Simulation summary

As12 Cr1 Ir2 La1 Mn1 (#2)
functional: SevenNet-0 (machine-learned potential)
cell volume (17 atoms): 315.6 Å³
volume per atom: 18.56 Å³

ordered Ba<sub>0.5</sub>Sr<sub>0.5</sub>SnN<sub>2</sub> (#82)
functional: MACE-MPA-0 (machine-learned potential)
unit-cell volume (16 atoms): 286.2 Å³
volume per atom: 17.88 Å³

Be1 Te2 Zn1 (#26)
functional: DFT (PBEsol)
volume of the unit cell: 198.6 Å³
number of formula units Z: 2
volume per atom: 24.82 Å³

Zr2Ti2Si3 (C2/m)
functional: DFT (r2SCAN)
cell volume: 238.0 Å³
number of formula units Z: 2
volume per atom: 17.00 Å³